DFT results

r2SCAN+rVV10 run on Ga2S5 (P21), without spin polarization finished: volume = 23.6 Å³ per atom